{"formula": "C₆H₈CdClO₃P", "sg": "#15", "xc": "r2SCAN + spin-orbit coupling", "magnitude of the valence-band spin splitting [meV]": 0.00, "linear-in-k valence-band spin-splitting parameter [eV Å]": 0.00, "energy separation of the spin-split conduction bands [meV]": 0.00, "CB spin-splitting coefficient α [eV Å]": 0.00}
{"formula": "Cs3Sr2Br4Cl3", "sg": "Imm2", "xc": "r2SCAN + spin-orbit coupling", "magnitude of the valence-band spin splitting [meV]": 0.00, "energy separation of the spin-split conduction bands [meV]": 0.00}
{"formula": "Ga(NH₃)₃F₃", "sg": "#14", "xc": "r2SCAN + spin-orbit coupling", "magnitude of the valence-band spin splitting [meV]": 0.00, "linear-in-k valence-band spin-splitting parameter [eV Å]": 0.00, "energy separation of the spin-split conduction bands [meV]": 0.00, "CB spin-splitting coefficient α [eV Å]": 0.00}
{"formula": "Rb2(N3)I", "sg": "P4/mbm", "xc": "r2SCAN + spin-orbit coupling", "magnitude of the valence-band spin splitting [meV]": 0.00, "linear-in-k valence-band spin-splitting parameter [eV Å]": 0.00, "energy separation of the spin-split conduction bands [meV]": 0.00, "CB spin-splitting coefficient α [eV Å]": 0.00}
{"formula": "CaLaON", "sg": "#160", "xc": "r2SCAN + spin-orbit coupling", "magnitude of the valence-band spin splitting [meV]": 84, "energy separation of the spin-split conduction bands [meV]": 0.00}
{"formula": "CeMgTeO₆", "sg": "#163", "xc": "r2SCAN + spin-orbit coupling", "magnitude of the valence-band spin splitting [meV]": 0.00, "linear-in-k valence-band spin-splitting parameter [eV Å]": 0.00, "energy separation of the spin-split conduction bands [meV]": 0.00, "CB spin-splitting coefficient α [eV Å]": 0.00}
{"formula": "Ba2YCu5S6", "sg": "C2/m", "xc": "r2SCAN + spin-orbit coupling", "magnitude of the valence-band spin splitting [meV]": 0.00, "linear-in-k valence-band spin-splitting parameter [eV Å]": 0.00, "energy separation of the spin-split conduction bands [meV]": 0.00, "CB spin-splitting coefficient α [eV Å]": 0.00}
{"formula": "Rb₃TaCl₂F₆", "sg": "#12", "xc": "r2SCAN + spin-orbit coupling", "magnitude of the valence-band spin splitting [meV]": 0.00, "linear-in-k valence-band spin-splitting parameter [eV Å]": 0.00, "spin-orbit split-off energy of the conduction band [eV]": 0.47, "energy separation of the spin-split conduction bands [meV]": 0.00, "CB spin-splitting coefficient α [eV Å]": 0.00}
{"formula": "C4H14N2O7S2Zn", "sg": "P-1", "xc": "r2SCAN + spin-orbit coupling", "magnitude of the valence-band spin splitting [meV]": 0.00, "linear-in-k valence-band spin-splitting parameter [eV Å]": 0.00, "energy separation of the spin-split conduction bands [meV]": 0.00, "CB spin-splitting coefficient α [eV Å]": 0.00}
{"formula": "C₉H₁₂N₂O₄", "sg": "#9", "xc": "r2SCAN + spin-orbit coupling", "magnitude of the valence-band spin splitting [meV]": 0.00, "energy separation of the spin-split conduction bands [meV]": 0.00}
{"formula": "AsF₅", "sg": "#194", "xc": "r2SCAN + spin-orbit coupling", "magnitude of the valence-band spin splitting [meV]": 0.00, "linear-in-k valence-band spin-splitting parameter [eV Å]": 0.00, "energy separation of the spin-split conduction bands [meV]": 0.00, "CB spin-splitting coefficient α [eV Å]": 0.00}
{"formula": "LiSr2CuN2", "sg": "P42/mnm", "xc": "r2SCAN + spin-orbit coupling", "magnitude of the valence-band spin splitting [meV]": 0.00, "linear-in-k valence-band spin-splitting parameter [eV Å]": 0.00, "energy separation of the spin-split conduction bands [meV]": 0.00, "CB spin-splitting coefficient α [eV Å]": 0.00}